Computed values

DFT (r2SCAN) predicts that Ag2 As1 O6 Sb1 (Imma) has a total spin moment per formula unit of 0.00 μB.